First-principles data

Task: estimate the r²SCAN+rVV10 result for triclinic Pd3Si4Br22 (space group P-1, No. 2).
Answer: volumetric mass density 3.83 g/cm³, ΔE vs. competing phases 40 meV per atom and energy of cohesion 2.94 eV/atom

Task: estimate the r²SCANh result for Li4GeO4 (space group P-43m).
Answer: computed bandgap 6.0 eV

Task: estimate the GGA-PBE result for VFe5AlSi (space group P4/nmm).
Answer: volumetric mass density 7.11 g/cm³, ΔE vs. competing phases 16 meV per atom, energy of cohesion 5.10 eV/atom and DOS at the Fermi level 0.63 per eV per atom

Task: estimate the GGA-PBEsol result for cubic AlPdMgLi (space group F-43m, No. 216).
Answer: intrinsic resistivity at 300 K 5 μΩ·cm

Task: estimate the isotropic Eliashberg theory in PBEsol result for trigonal Lu2NH2 (space group P-3m1, No. 164).
Answer: isotropic Eliashberg Tc 0.0 K

Q: What does r²SCAN+rVV10 give for trigonal Zn2BaAs2 (space group P-3m1, No. 164)?
A: The G-modulus is 35 GPa and the modulus of elasticity is 88 GPa.

Q: What does VASP (PBEsol with hybrid band edges) give for SnS, doped with 10^18 cm⁻³ Na, grown at 700 °C with anion share 1?
A: The log₁₀ of the free-hole density nh in cm⁻³ is 19.87, the acceptor level above the valence band maximum is 0.00140 eV, the log10 of the compensating charge concentration in cm⁻³ is 14.64 and the dopant supersaturation is -0.696 eV.

Measurements on GaAs (F-43m) find a band gap of 1.4 eV (zincblende).
Task: estimate the B3LYP result for zinc-blende GaAs (space group F-43m).
Answer: computed bandgap 1.5 eV

Task: estimate the SevenNet-0 (machine-learned potential) result for a sheet of ZrSSe (+0.5% biaxial strain in its plane).
Answer: E_strain 0.437 meV per atom and mean normal membrane stress (tension positive) 0.345 N/m

Task: estimate the r²SCAN result for rhombohedral GaZnK2H2 (space group R3m, No. 160).
Answer: V/N 22 Å^3/atom

Q: What does HSE06 give for Ba(BF4)2 (space group C2/m)?
A: The computed bandgap is 10.6 eV.

Task: estimate the r²SCAN+rVV10 result for orthorhombic PtNaKTe2 (space group Pmmn, No. 59).
Answer: net magnetic moment μ 0.0 μB per atom

Q: What does r²SCAN give for tetragonal GaZn4Cu5 (space group P4/nmm, No. 129)?
A: The computed bandgap is 0.0 eV.

Q: What does LDA give for cubic Rb4I3F (space group Pm-3m, No. 221)?
A: The average high-frequency dielectric constant is 2.780, the long-wavelength refractive index n∞ averaged over polarisation directions is 1.667 and the refractive index difference ne − no is 0.000.

Task: estimate the the Bethe-Salpeter equation (on r²SCAN's bands) result for rhombohedral KPS3 (space group R3c, No. 161).
Answer: BSE binding energy of the lowest singlet exciton 1.217 eV, splitting between the lowest singlet and the first non-dark singlet 1025 meV and exciton singlet–triplet splitting 239.2 meV

Task: estimate the r²SCAN+rVV10 result for rhombohedral SnCaTe2 (space group R-3m, No. 166).
Answer: formation enthalpy -1.1 eV/atom

Task: estimate the GGA-PBE result for kermesite (Sb2OS2) (space group P-1).
Answer: net magnetic moment μ 0.0 μB per atom

Task: estimate the GGA-PBE result for trigonal Ti2LiH5 (space group P3m1, No. 156).
Answer: net magnetic moment μ 0.0 μB per atom

Task: estimate the r²SCAN result for RbFeTi2O6 (space group P2/m).
Answer: volumetric mass density 3.97 g/cm³, ΔE vs. competing phases 120 meV per atom and energy of cohesion 5.81 eV/atom

Task: estimate the GGA-PBE result for rhombohedral Zn3Ba2Se (space group R-3m, No. 166).
Answer: net magnetic moment μ 0.0 μB per atom

Task: estimate the r²SCAN result for orthorhombic CuSrBaO3 (space group Imm2, No. 44).
Answer: V/N 16 Å^3/atom

Q: What does GGA-PBEsol give for cubic W2Zr (space group Fd-3m, No. 227)?
A: The intrinsic resistivity at 300 K is 11 μΩ·cm.

Task: estimate the HSE06 defect energies in mass action result for 4H-SiC, doped with 10^18.65 cm⁻³ Al, grown at 1600 °C with anion share 0.7 (remark: in holes, at the solubility limit).
Answer: log10 of the maximum achievable doping in cm⁻³ 18.21

Q: What does PBEsol, for the best-conducting or the mean polarisation give for cubic Pt2ScLu (space group Fm-3m, No. 225) (wavelength: 633, thickness: 10) (remark: above a zero of ε1 at 2.71 eV that is too damped to count)?
A: The first plasmon energy Ep (best-conducting or mean polarisation) is 12.31 eV.

Task: estimate the r²SCAN result for a neutral vacant Zn site (site 1 of 2) in hexagonal Zn2MgO3 (space group P63mc, No. 186) (48-atom cell, from the pure elements).
Answer: energy of formation 6.2 eV

Task: estimate the HSE06 result for hexagonal ZnSrOTe (space group P63mc, No. 186).
Answer: net magnetic moment μ 0.0 μB per atom

Task: estimate the GGA-PBE result for hexagonal Rh3UB2 (space group P6/mmm, No. 191).
Answer: V/N 13 Å^3/atom

Q: What does GGA-PBE give for LiY2Si2 (space group P4/mbm)?
A: The V/N is 21 Å^3/atom.

Q: What does MACE-MPA-0 (machine-learned potential) give for tetragonal TiNdO2S (space group P4/mmm, No. 123) (remark: without LO-TO splitting)?
A: The highest-frequency Γ mode without LO–TO splitting is 367 1/cm.

Q: What does r²SCAN give for cubic AlKRb2F6 (space group Fm-3m, No. 225)?
A: The highest Γ-point phonon frequency without LO–TO splitting is 579 1/cm, the wavenumber of the most intense infrared absorption band is 579 1/cm, the ratio of strongest-line to total infrared intensity (I_max/I_tot) is 67 %, the integrated molar absorption coefficient of the strongest IR line is 1427 km/mol per formula unit and the summed intensity of all IR-active modes per unit volume is 13.21 km/mol per Å³.

Q: What does r²SCAN give for rhombohedral Pd9Fe6Ce (space group R-3m, No. 166)?
A: The formation enthalpy is -0.2 eV/atom.

Task: estimate the r²SCAN+rVV10 result for CsBaBiSnTe5 (space group Cmc21).
Answer: G-modulus 9 GPa and modulus of elasticity 23 GPa